BaS3 (space group Aea2) was studied in r2SCAN, where its unit cell volume equals 457.8 Å³, its number of atoms in the cell equals 16 and its volume per atom equals 28.61 Å³.
CsCl-type AlSc was studied in r2SCAN, where its unit cell volume (2 atoms) equals 38.34 Å³ and its volume per atom equals 19.17 Å³.
Within PBEsol, NbW3Co4Ge4 (space group Pm) is found to have a unit cell volume of 158.3 Å³ and a number of formula units Z of 1.
Within HSE06, C$_4$Ti$_3$Zr (space group Pmmm, No. 47) is found to have a unit cell volume of 86.02 Å³ and a number of formula units Z of 1.
ilmenite-type zinc metatitanate was studied in r2SCAN, where its unit cell volume (hexagonal axes, Z = 6) equals 310.6 Å³ and its volume per atom equals 10.35 Å³.
Within MACE-MPA-0 (machine-learned potential), CaMgO$_3$Zn (space group P3m1, No. 156) is found to have a unit cell volume of 84.83 Å³ and a number of formula units Z of 1.
Within r²SCAN+rVV10, Br$_6$GaInTh (space group P-31c, No. 163) is found to have a unit cell volume of 673.4 Å³ and a number of atoms in the cell of 18.
Ru$_3$Ta (space group Pm-3m, No. 221) was studied in r2SCAN, where its unit cell volume equals 58.00 Å³ and its number of formula units Z equals 1.
Bi$_2$MgRb$_2$Sr (space group P-4m2, No. 115) was studied in MS-B86bl, where its unit cell volume (6 atoms) equals 262.9 Å³ and its volume per atom equals 43.81 Å³.
Within r2SCAN, GaGePt$_6$Sr$_2$ (space group C2/m, No. 12) is found to have a unit cell volume of 419.0 Å³, a number of atoms in the cell of 20 and a volume per atom of 20.95 Å³.
Within r²SCAN+rVV10, Br$_6$GeNa$_2$Zn (space group R3, No. 146) is found to have a unit cell volume (hexagonal axes) of 883.2 Å³ and a number of atoms in the cell of 30.
CuAg2Sn (space group C2/m) was studied in SOGGA, where its unit cell volume (8 atoms) equals 132.4 Å³.
MnPt5As (space group P4/mmm) was studied in LDA, where its unit cell volume (Z = 1) equals 106.0 Å³ and its volume per atom equals 15.15 Å³.
Within PET-OMAD-S (machine-learned potential), Hg$_5$Se$_5$SnTe (space group Pmm2, No. 25) is found to have a unit cell volume of 371.8 Å³ and a number of atoms in the cell of 12.
AsBi$_3$Ca$_6$ (space group P2$_1$/c, No. 14) was studied in r²SCAN+rVV10, where its unit cell volume (20 atoms) equals 689.0 Å³ and its volume per atom equals 34.45 Å³.
Within r²SCAN+D3(BJ)-ATM, AsGaIn$_3$Sb$_3$ (space group Pm, No. 6) is found to have a unit cell volume of 252.2 Å³ and a number of atoms in the cell of 8.
gold dioxide (AuO$_2$) (space group I4$_1$/amd, No. 141) was studied in MACE-MPA-0 (machine-learned potential), where its unit cell volume (Z = 4) equals 174.6 Å³.
Within rVV10, C$_{10}$H$_8$As$_3$O$_6$Nb (space group C2, No. 5) is found to have a unit cell volume (Z = 2) of 763.7 Å³.
CaCu5-type Ni$_5$Y was studied in r2SCAN, where its unit cell volume equals 79.44 Å³ and its number of atoms in the cell equals 6.
Within PET-OMat-S (machine-learned potential), B2 PtAl (space group Pm-3m) is found to have a unit cell volume (2 atoms) of 29.52 Å³.
CaH$_2$NY (space group P-6m2, No. 187) was studied in PBE+D3(BJ), where its unit cell volume equals 104.5 Å³ and its number of formula units Z equals 1.
Al$_2$Br$_2$SSe (space group Pm, No. 6) was studied in PET-OMAD-S+D3(BJ) (machine-learned potential), where its unit cell volume (Z = 1) equals 146.9 Å³.
niobium arsenide (NbAs) (space group I4$_1$md, No. 109) was studied in PBEsol, where its unit cell volume equals 137.6 Å³, its number of formula units Z equals 4 and its volume per atom equals 17.20 Å³.
Within SevenNet-l3i5 (machine-learned potential), Hf$_2$NbO$_8$Zr (space group C222, No. 21) is found to have a unit cell volume of 342.0 Å³, a number of atoms in the cell of 24 and a volume per atom of 14.25 Å³.
As$_9$Be$_{10}$LuMn$_4$Si (space group Cm, No. 8) was studied in r2SCAN, where its unit cell volume (Z = 2) equals 788.0 Å³.
SrTe$_6$Zn$_5$ (space group C2/m, No. 12) was studied in PBEsol, where its unit cell volume equals 627.4 Å³, its number of formula units Z equals 2 and its volume per atom equals 26.14 Å³.
thorium monosulfide (ThS) (space group Fm-3m, No. 225) was studied in r2SCAN, where its unit cell volume (Z = 4) equals 187.4 Å³.
Within r2SCAN, As$_2$Rb$_4$Zn (space group R-3m, No. 166) is found to have a unit cell volume (hexagonal axes, 21 atoms) of 860.2 Å³.
AlCaPdSi$_2$ (space group I-4m2, No. 119) was studied in N12, where its unit cell volume (Z = 2) equals 167.5 Å³.
Within PET-OMat-S (machine-learned potential), PbZnSeTe (space group R3m) is found to have a unit cell volume (hexagonal axes) of 351.0 Å³ and a number of atoms in the cell of 12.
CaPt$_3$Sc$_2$ (space group P4/mmm, No. 123) was studied in vdW-DF, where its unit cell volume (Z = 1) equals 119.6 Å³.
Within r2SCAN, Al$_6$AuCuY$_2$ (space group P4mm, No. 99) is found to have a unit cell volume (Z = 1) of 187.6 Å³ and a volume per atom of 18.76 Å³.